Simulation summary

Formula	Symmetry	Theory	Result
Na2ScSbS4	P2/m	BLYP	unit cell volume 186.3 Å³; number of formula units Z 1; volume per atom 23.29 Å³
orthorhombic Al₂MnRe₃	Amm2	MACE-MPA-0 (machine-learned potential)	cell volume (Z = 2) 166.1 Å³
trigonal As₂Ga₃P	P3m1	LDA	unit-cell volume 129.5 Å³; number of atoms in the cell 6
Mg6SiSn	Amm2	HISS	unit cell volume (16 atoms) 342.0 Å³; volume per atom 21.38 Å³
CrAuSe4	P2/m	r²SCAN	volume of the unit cell 136.0 Å³; number of atoms in the cell 6
monoclinic Br₆MgSr₂	C2/m	r2SCAN+D3(BJ)	unit-cell volume (18 atoms) 528.7 Å³
rhombohedral CoGa₄LaRh₂	R-3m	r²SCAN	cell volume V (hexagonal axes) 405.6 Å³; number of formula units Z 3
tetragonal Hf₅WZn₂	I4/mmm	HSE06	volume of the conventional unit cell 312.5 Å³; number of formula units Z 2